Calculated properties

Formula & Space group & System & Method & Result \\
\hline
ZrRhSi & P-62m & spin-orbit: if heavy & isotropic Eliashberg theory in r2SCAN & Tc (iso. Eliashberg, r2SCAN, incl. any SOC correction) 3.1 K \\
Sc3ZrN4 (scandium zirconium nitride) & Cmmm, orthorhombic & (201) surface plane & DFT-r2SCAN & workfunction 2.26 eV \\
cadmium tin phosphide chalcopyrite & - & CB electrons & HSE06 with spin–orbit coupling & Seebeck coefficient (1e+18 cm⁻³ doping, 900 K) -346 μV K⁻¹; Seebeck coefficient (1e+19 cm⁻³ doping, 900 K) -169 μV K⁻¹; Seebeck coefficient (1e+20 cm⁻³ doping, 900 K) -93 μV K⁻¹ \\
vertical MoTe2/GeH heterostructure of monolayers & - & - & HSE06 with r2SCAN's spin-orbit shift & calculated bandgap of the bottom layer 1.952 eV; calculated bandgap of the top layer 1.367 eV \\